Calculated properties

amorphous In80Ga20 oxide by r²SCAN with HSE06's shift (remark: a learned potential made the glass) => refractive index n at λ = 633 nm 2.103
TiPuBaO6 (P-31c) by r2SCAN => formation energy -3.05 eV/atom
AlRuCoNb (F-43m) by r2SCAN => shear modulus 98.3 GPa, Young's modulus 256 GPa, Poisson's ratio (μ) 0.30, theoretical density 8.31 g/cm³, bulk modulus 215 GPa, AU 0.39
AlNa3K6Sb4 (P63/mmc) by r²SCAN+rVV10 => u_rms of K along c at 298 K 0.165 angstrom, √⟨u_⊥c²⟩ of K at 298 K 0.158 angstrom, u_rms of Na along c at 298 K 0.155 angstrom, √⟨u_⊥c²⟩ of Na at 298 K 0.173 angstrom, u_rms of Al along c at 298 K 0.120 angstrom, √⟨u_⊥c²⟩ of Al at 298 K 0.122 angstrom
In11Co5 (P2/m) by r2SCAN => theoretical density 8.12 g/cm³, cohesive energy 3.09 eV/atom, density of states at the Fermi level 0.118 per eV per atom
interface of Ba0.5Pb0.5TiO3 with KTa0.5Nb0.5O3 on a (001) Ba0.5Pb0.5TiO3 substrate by a dielectric-dependent hybrid + spin-orbit coupling => valence-band edge of the first layer above that of the second layer 0.915 eV, theoretical band gap of the first layer 2.55 eV, theoretical band gap of the second layer 3.32 eV
Nb2AcLaO8 (I-4) by r2SCAN => electron band mass 3.90 m_e
Y2AlF9 (P-3m1) by HSE06 => ion-clamped dielectric constant 1.85, index of refraction 1.36, linear birefringence 0.004, sub-bandgap reflectance 0.023, electronic polarizability αe 10.9 Å³ per formula unit
(10-10) Ga3PtNb2 surface (P63/mmc), top layer Nb2Ga, then 2 Ga by r2SCAN => isotropic surface stress f (tensile positive) 1.2 N/m
ScBiSbInO6 (R3), at 8 GPa by HSE06 => theoretical band gap Eg 3.66 eV
Ti5CoN6 (C2/m) by r2SCAN => atomic volume 9.4 Å^3/atom
AlAg2Ca (R-3m) by r2SCAN => real part of the dielectric constant at a wavelength of 633 nm -8.9, imaginary part of the relative permittivity at 633 nm 4.4
Ru6Ta5Ge (Immm) by r2SCAN => average Bader volume per Ta atom 13.3 Å3, average Bader volume per Ru atom 17.4 Å3, average Bader volume per Ge atom 13.3 Å3
KNaTiBr6 (P312) by r²SCAN+rVV10 => Na quadrupolar coupling constant CQ (absolute value) 0.607 MHz, highest NQR transition frequency for Na 0.304 MHz, Vzz(Ti) -0.32 ×10²¹ V/m², titanium electric field gradient (EFG) asymmetry parameter 0.00, Ti quadrupolar coupling constant CQ (absolute value) 1.89 MHz, highest NQR transition frequency for Ti 0.406 MHz
Al4Pt2TaTi (Pmm2), neutral vacant Al site (site 2 of 4), 32-atom cell by HSE06 => density of states N(E) averaged over approximately EF ± 0.4 eV 0.482 states/eV per atom
TlCdMgEu (F-43m) by r2SCAN => formation energy -0.35 eV/atom